Computed values

| Crystal | Space group | Functional | Remark | Formation energy per atom [eV/atom] |
|---|---|---|---|---|
| Cd6ZnSe3Te4 | Cm | LAK | doubtful: it includes the strain energy of another functional's geometry | -0.69 |
| thallium silver platinum bromide TlAg2PtBr8 | P-1 | r²SCAN+rVV10 | - | -0.42 |
| intermetallic La2Rh3Ga | R-3m | revTPSS | - | -0.79 |
| ordered Na0.5Li0.5VS2 | P-3m1 | PET-OMAD-S (machine-learned potential) | - | -1.21 |